| crystal | symmetry | theory | result | experiment |
|---|---|---|---|---|
| MnTi$_3$O$_8$ | P6$_3$mc | r2SCAN+U | Curie temperature 14 K; mean field temperature 19 K; Curie Weiss temperature 19 K; magnon bandwidth 6.8 meV; spin wave stiffness 14 meV Å²; exchange stiffness 0.13 pJ/m | - |
| Ti3Fe2Cu | P4/mmm | r2SCAN meta-GGA | Curie temperature 811 K; mean field temperature 1010 K; Curie Weiss temperature 1010 K | - |
| MnCr2F8 | I-42m | r2SCAN+U | Curie temperature 17 K; mean field temperature 30 K; Curie Weiss temperature 30 K; magnon bandwidth 8.5 meV; spin wave stiffness 8.9 meV Å²; exchange stiffness 0.32 pJ/m | - |
| Sr$_2$Fe$_2$O$_5$ | Pbcm | r2SCAN meta-GGA | Curie temperature 665 K; mean field temperature 1020 K; Curie Weiss temperature -1020 K; magnon bandwidth 128 meV | - |
| Ba4CeV3O12 | Im-3m | r2SCAN+U | Curie temperature 116 K; mean field temperature 185 K; Curie Weiss temperature 185 K; magnon bandwidth 195 meV; spin wave stiffness 236 meV Å²; exchange stiffness 1.1 pJ/m | - |
| EuPd2 | Fd-3m | r2SCAN+U | Curie temperature 117 K; mean field temperature 145 K; Curie Weiss temperature 145 K; magnon bandwidth 18 meV | Curie temperature = 80 K |
| Ca6Fe7V3O24 | I-43d | r2SCAN meta-GGA | Curie temperature 630 K; mean field temperature 1110 K; Curie Weiss temperature -1160 K; magnon bandwidth 152 meV; spin wave stiffness 1400 meV Å²; exchange stiffness 5.8 pJ/m | Ca3Fe2(Fe1.5V1.5)O12 (alloy, garnet, Ia-3d): Curie temperature = 493 K (ceramic) |
| CoMn$_3$N$_4$ | I$\bar{4}$2m | r2SCAN meta-GGA | Curie temperature 996 K; mean field temperature 1540 K | - |
| ScCoP | Pnma | r2SCAN meta-GGA | Curie temperature 371 K; mean field temperature 538 K; Curie Weiss temperature 538 K; magnon bandwidth 532 meV | - |